- monoclinic NbTiTe4 [C2/m, No. 12]: r2SCAN+rVV10 mean atomic volume 27.2 Å³/atom
- hexagonal RhBa6Sb2 [P-62m, No. 189]: r2SCAN+rVV10 mean atomic volume 38.4 Å³/atom
- monoclinic HgKPS4 [P2_1/m, No. 11]: r2SCAN+rVV10 mean atomic volume 24.5 Å³/atom
- tetragonal WCrBiO6 [P4_2nm, No. 102]: r2SCAN+U mean atomic volume 12.3 Å³/atom